DFT results

compound  space group  functional  result
ordered MgS0.25Se0.5Te0.25  Pmm2, no. 25  DFT (PBEsol)  unit cell volume (8 atoms) 214.5 Å³
CuSbS  Pnma, no. 62  PET-OMAD-S (machine-learned potential)  unit-cell volume 260.7 Å³; number of formula units Z 4
HfSnGe2O8  Imm2  hybrid DFT (HSE06)  volume of the unit cell 259.9 Å³; number of atoms in the cell 24
HfS  I41md  DFT (LDA)  volume of the unit cell (8 atoms) 130.3 Å³
BaPdIrSi2  I-4m2, no. 119  DFT (LDA)  volume of the unit cell 196.1 Å³; number of formula units Z 2
VNiB2  Pnma, no. 62  DFT (r2SCAN)  volume of the unit cell 137.0 Å³; number of atoms in the cell 16
Ca3In  Fm-3m  DFT (PBEsol)  conventional cell volume (Z = 4) 499.7 Å³; volume per atom 31.23 Å³
V3Rh2  I4/mmm, no. 139  PET-MAD-S 1.6 (machine-learned potential)  cell volume 135.0 Å³; number of atoms in the cell 10
MgRh4Ir3  C2/m, no. 12  DFT (r2SCAN)  volume of the unit cell (16 atoms) 225.0 Å³
Zr2OSe3  P4/nmm, no. 129  r2SCAN+rVV10  unit cell volume (Z = 2) 226.1 Å³; volume per atom 18.84 Å³
LiMg2PS  P3m1, no. 156  DFT (r2SCAN)  volume of the unit cell 90.15 Å³; number of atoms in the cell 5
Sr2Ag2CoO2Se2  I4/mmm, no. 139  SevenNet-l3i5 (machine-learned potential)  conventional cell volume 336.0 Å³; number of atoms in the cell 18
CaRhSi3  I4mm  DFT (PBEsol)  unit cell volume 168.9 Å³; number of formula units Z 2
NiRu8Zn7Sb8  Fm-3m  r2SCAN+rVV10  conventional cell volume (Z = 4) 1674 Å³; volume per atom 17.44 Å³
Cd4ZnS3Se2  R3m, no. 160  DFT (r2SCAN)  unit-cell volume (hexagonal axes) 764.9 Å³; number of formula units Z 3; volume per atom 25.50 Å³
CaPdAu4  F-43m, no. 216  DFT (r2SCAN)  cell volume V 463.4 Å³; number of formula units Z 4
Sc5Al2N7  C2/m  DFT (PBE)  cell volume (Z = 2) 300.5 Å³
RhSi3P3  Cm, no. 8  DFT (r2SCAN)  volume of the unit cell (Z = 2) 233.5 Å³
Co2Ge  P-62m, no. 189  r2SCAN+rVV10  volume of the conventional unit cell (9 atoms) 103.7 Å³
Pb5S4Se  I4/m, no. 87  DFT (r2SCAN)  volume of the unit cell 544.5 Å³; number of formula units Z 2
LiBO2  C222, no. 21  DFT (r2SCAN)  unit cell volume (Z = 6) 168.7 Å³
Na2Zn17  R-3m, no. 166  DFT (r2SCAN)  unit cell volume (hexagonal axes) 894.9 Å³; number of formula units Z 3; volume per atom 15.70 Å³
MgZrIrIn  F-43m, no. 216  DFT (r2SCAN)  volume of the conventional unit cell 287.1 Å³; number of atoms in the cell 16
K4PI  R-3m  DFT (PBEsol)  cell volume (hexagonal axes) 775.1 Å³; number of formula units Z 3; volume per atom 43.06 Å³